Simulation summary

monoclinic CuPdZn₄ (space group C2/m, #12)
functional: rev-vdW-DF2
DOS within ~0.2 eV of EF: 0.277 states/eV per atom

orthorhombic N₂O₃Zr₃ (space group Cmcm, #63), valence-band holes
functional: HSE06 + SOC
300 K Seebeck coefficient when doped to 1e+18 carriers per cubic centimeter: 644 uV/K
300 K Seebeck coefficient when doped to 1e+19 carriers per cubic centimeter: 446 uV/K
300 K Seebeck coefficient when doped to 1e+20 carriers per cubic centimeter: 258 uV/K
300 K Seebeck coefficient when doped to 1e+21 carriers per cubic centimeter: 117 uV/K

TaPd6Cu5, (010) film, about 12 Å thick ({110} on the underlying tetragonal axes), with Ni for the outermost Cu
functional: HISS
net magnetic moment μ: 0.08 μB/atom

tetragonal CTi₂VZn (space group P4/mmm, #123)
functional: r2SCAN + SOC
orbital moment μL of V for spins parallel to the a axis: -0.021 μB
μ_orb of V (spins ∥ b): -0.018 μB

orthorhombic Ba₃Cu₂O₅ (space group Immm, #71)
functional: r2SCAN
net magnetic moment μ: 0.00 μB/atom

Al2VO5 (space group Cmcm)
functional: r2SCAN
remark: the magnetic order is undecided
maximum atomic magnetic moment μ_max: 0.78 μB
μ0M: 0.15 T
energy gain of the FM state over the most stable alternative spin configuration: 1 meV per magnetic atom

tetragonal HfNTiZr₂ (space group P4/mmm, #123)
functional: r2SCAN
n(Hf 5d) per atom summed over filled states: 2.8
centre of gravity of the occupied Hf 5d states with respect to the Fermi energy: -1.87 eV
n(Zr 4d) per atom summed over filled states: 3.0
centre of gravity of the occupied Zr 4d states with respect to the Fermi energy: -1.72 eV
n(Ti 3d) per atom summed over filled states: 2.7
centre of gravity of the occupied Ti 3d states with respect to the Fermi energy: -0.90 eV

MoSe₂(0001)/LaOF(001) stack
functional: r2SCAN+rVV10
ideal work of separation (W_sep): 0.281 J/m²
closest atomic contact across the interface: 2.97 Å
dipole potential step across the interface: -0.582 eV

HfO₂(010) [Pbca]/InPO₄(011) stack
functional: r2SCAN+rVV10 with HSE06 band edges
ΔEv (HfO₂ relative to InPO₄): 0.573 eV
ΔEc (HfO₂ relative to InPO₄): 2.05 eV

(112̄)-oriented monoclinic AlHf₄Si₄ surface (space group C2/m, #12), a half layer of Al termination above Si
functional: r2SCAN
shift of the outer Al atoms toward the vacuum, relative to the slab midplane: -0.11 Å

monoclinic AuGa₂Zn₈ (space group C2/m, #12)
functional: r2SCAN
Drude plasma energy ħΩ_p: 6.15 eV
Fermi velocity vF (rms): 9.90 ×10⁵ m/s
interconnect figure of merit ρλ: 13.7 ×10⁻¹⁶ Ω m²
lowest Drude plasma frequency: 4.73 eV
largest principal value of ωp: 7.59 eV
ρλ product along the best axis: 9.48 ×10⁻¹⁶ Ω m²

zuktamrurite (iron diphosphide)
functional: r2SCAN
G-modulus: 170 GPa
Young modulus: 392 GPa

rhombohedral AmLi₆O₆ (space group R3̄m, #166)
functional: HSE06
calculated band gap: 2.47 eV

LaZr2Zn9 (space group R-3m)
functional: r2SCAN
G-modulus: 55.8 GPa
Young modulus: 140 GPa
ν: 0.26
density: 7.36 g/cc
incompressibility K: 97.0 GPa
universal elastic anisotropy (AU): 0.07

weberite-type calcium pyroantimonate, valence-band holes
functional: HSE06 + SOC
900 K Seebeck coefficient when doped to 1e+18 carriers per cubic centimeter: 798 uV/K
900 K Seebeck coefficient when doped to 1e+19 carriers per cubic centimeter: 600 uV/K
900 K Seebeck coefficient when doped to 1e+20 carriers per cubic centimeter: 402 uV/K
900 K Seebeck coefficient when doped to 1e+21 carriers per cubic centimeter: 206 uV/K

orthorhombic BiInS₄Zn (space group Imma, #74)
functional: r2SCAN shifted to the HSE06 gap
n∞: 2.81
clamped-ion dielectric permittivity ε(∞): 7.87
index of refraction n for 589 nm light: 3.10
birefringence Δn at long wavelengths: 0.044
double refraction for 589 nm light: 0.040
direct absorption edge (α = 1 μm⁻¹): 2.47 eV

orthorhombic GaSc₂Si (space group Amm2, #38)
functional: r2SCAN
Drude plasma energy ħΩ_p: 3.61 eV
Fermi velocity vF (rms): 3.88 ×10⁵ m/s
interconnect figure of merit ρλ: 15.4 ×10⁻¹⁶ Ω m²
lowest Drude plasma frequency: 2.09 eV
largest principal value of ωp: 5.00 eV
ρλ product along the best axis: 8.07 ×10⁻¹⁶ Ω m²

orthorhombic AsCa₂Cs₂P (space group Pmma, #51)
functional: HSE06
relative energy vs. P4mm ordering: -0.956 meV/atom

NaCa2YCl8 (space group P2/m)
functional: r2SCAN+rVV10 shifted to the HSE06 gap
n∞: 1.68
clamped-ion dielectric permittivity ε(∞): 2.83
index of refraction n for 589 nm light: 1.71
birefringence Δn at long wavelengths: 0.028
double refraction for 589 nm light: 0.030
constringence: 43

Pm-3n Nb3Ge(110) on F-43m TiNiSn(110)
functional: r2SCAN+rVV10 with HSE06 band edges
remark: this method failed a lab check: a barrier's change between two metals on one substrate
electron injection barrier: 0.101 eV
hole injection barrier: 0.494 eV

hexagonal AlRhTi (space group P6̄2m, #189)
functional: r2SCAN
elastic constant C11: 281 GPa
elastic constant C12: 168 GPa
elastic constant C13: 106 GPa
elastic constant C33: 249 GPa
elastic constant C44: 78.0 GPa

tetragonal CoIr₂V (space group P4/mmm, #123), Nb substituting for vanadium (Nb_{V}), site fraction 1/8
functional: r2SCAN
unit-cell edge length a: 3.775 Å
c lattice constant: 3.633 Å
average distance from the impurity site to the 12 nearest atoms: 2.676 Å
relative change in volume per atom: 1.134 %

AlAs0.375Sb0.625/Al0.75Ga0.25As0.4375Sb0.5625 on InP(001)
functional: HSE06 + SOC
ΔEc (Al₀.₇₅Ga₀.₂₅As₀.₄₃₇₅Sb₀.₅₆₂₅ relative to AlAs₀.₃₇₅Sb₀.₆₂₅): 0.107 eV
ΔEv (AlAs₀.₃₇₅Sb₀.₆₂₅ relative to Al₀.₇₅Ga₀.₂₅As₀.₄₃₇₅Sb₀.₅₆₂₅): -0.035 eV
calculated band gap of AlAs₀.₃₇₅Sb₀.₆₂₅: 1.414 eV
calculated band gap of Al₀.₇₅Ga₀.₂₅As₀.₄₃₇₅Sb₀.₅₆₂₅: 1.485 eV

cubic CuGa₁₂Y₄ (space group Im3̄m, #229)
functional: r2SCAN
spectral reflectance R(λ) at 450 nm: 69 %
spectral reflectance R(λ) at 550 nm: 71 %
spectral reflectance R(λ) at 633 nm: 71 %
spectral reflectance R(λ) at 650 nm: 71 %

2H-tantalum ditelluride
functional: OFR2
remark: doubtful: it includes the strain energy of another functional's geometry
ΔE vs. 1T structure: -7.78 meV/atom

β-Ga2O3 (space group C2/m), Ir on Ga's site, site 4i at 0.34 0 0.19
functional: HSE06
PL band width W(300 K) for hole capture by the 0 state: 0.59 eV

Ba4Nb2TeO12 (space group R3m), interstitial Te
functional: r2SCAN with HSE06 band edges
remark: further charges may be stable
PL band width W(300 K) for hole capture by the +5 state: 0.83 eV

tetragonal Co₇Fe (space group P4/mmm, #123)
functional: r2SCAN
volume-normalized absorption cross section of a small nanosphere in water (400–700 nm): 15 μm²/μm³
volume-normalized absorption cross section of a small nanosphere in water (700–1350 nm): 4.2 μm²/μm³

scheelite-type yttrium arsenate
functional: fully quasi-harmonic phonons in HSE06 (with r2SCAN's k-mesh correction)
average linear thermal expansion coefficient at 300 K (HSE06, full QHA): 7.4 ppm/°C

CrFe2GaN (space group C2/m)
functional: r2SCAN
Fermi-level density of states: 0.41 per eV per atom

rhombohedral Br₂Cu₃H₆NiO₆ (space group R3̄m, #166)
functional: r2SCAN+U
shortest O–H bond length: 0.97 Å
shortest Cu–O bond length: 2.00 Å
shortest Ni–O bond length: 2.10 Å
shortest H–Br bond length: 2.18 Å

orthorhombic AlCo₅ (space group Cmmm, #65)
functional: PBEsol
cell volume per atom: 10.7 Å3/atom